Calculated properties

Calculations on CaMg3Te4 in R-3m with r2SCAN+rVV10 yield a cell volume V (hexagonal axes) of 658.6 Å³, a number of atoms in the cell of 24 and a volume per atom of 27.44 Å³.

With PBEsol, we obtain for MgZn4O5 in I4/mmm (remark: doubtful: it relaxed to a cell whose proportions differ from the given one's by over 8%) a cell volume V (20 atoms) of 193.7 Å³.

With HSE06, we obtain for ZrRu6Si4 in P-6m2 a cell volume V (Z = 1) of 153.4 Å³.

With PET-OMat-S (machine-learned potential), we obtain for Ni2Cu2Al3 in I4mm a cell volume V (14 atoms) of 173.1 Å³ and a volume per atom of 12.36 Å³.

Calculations on Sc8Si in I4/mmm with mBEEF yield a cell volume V (18 atoms) of 413.5 Å³ and a volume per atom of 22.97 Å³.

With r2SCAN, we obtain for KAuBr2 in P63/mmc a cell volume V (8 atoms) of 354.5 Å³ and a volume per atom of 44.32 Å³.

With r2SCAN, we obtain for Sc2Sn in P-62m a cell volume V (Z = 3) of 217.1 Å³ and a volume per atom of 24.12 Å³.

With HSE06, we obtain for KSiBO4 in Cm a cell volume V (Z = 4) of 332.4 Å³.

With PET-OMat-S (machine-learned potential), we obtain for CuMoO4 in P4/nbm a cell volume V of 131.2 Å³, a number of formula units Z of 2 and a volume per atom of 10.94 Å³.

With PBEsol, we obtain for Al4As2PSb in Pm a cell volume V of 190.1 Å³, a number of formula units Z of 1 and a volume per atom of 23.76 Å³.

With r2SCAN, we obtain for Au3Ag4 in Immm a cell volume V of 243.5 Å³ and a number of formula units Z of 2.

Calculations on Mg2Cu3Sb in R-3m with r2SCAN-L yield a cell volume V (hexagonal axes) of 295.6 Å³, a number of formula units Z of 3 and a volume per atom of 16.42 Å³.

Calculations on TiTaC2 in R-3m with SevenNet-l3i5 (machine-learned potential) yield a cell volume V (hexagonal axes) of 128.9 Å³ and a number of formula units Z of 3.

Calculations on Ba3In2As2P2 in Cm with SOGGA yield a cell volume V of 519.8 Å³ and a number of formula units Z of 2.

Calculations on GaAl2AsSe3 in Cm with r2SCAN+rVV10 yield a cell volume V of 338.2 Å³ and a number of formula units Z of 2.

Calculations on ZrNb2Fe3C in I41/amd with r2SCAN yield a cell volume V of 792.4 Å³, a number of atoms in the cell of 56 and a volume per atom of 14.15 Å³.

Calculations on CuGaAl4 in C2/m with r2SCAN yield a cell volume V (12 atoms) of 182.4 Å³.

With PBE, we obtain for WNbAlN3 in P-62m a cell volume V (12 atoms) of 130.5 Å³.

Calculations on BaSnO3 in Imma with PBEsol yield a cell volume V (20 atoms) of 281.6 Å³.

Calculations on Zr4TlC3 in P63/mmc with r2SCAN yield a cell volume V (16 atoms) of 253.1 Å³.

Calculations on HgSnAs2 in Cm with r2SCAN yield a cell volume V of 231.3 Å³, a number of formula units Z of 2 and a volume per atom of 28.91 Å³.

Calculations on As7P5Te12 in Cm with rVV10 yield a cell volume V of 1327 Å³, a number of formula units Z of 2 and a volume per atom of 27.65 Å³.

With rev-vdW-DF2, we obtain for Hf2PtS6 in R-3 a cell volume V (hexagonal axes, Z = 3) of 569.4 Å³.

Calculations on NaLiTa2O6 in Fm-3m with MACE-MPA-0+D3(BJ) (machine-learned potential) yield a cell volume V of 494.7 Å³ and a number of atoms in the cell of 40.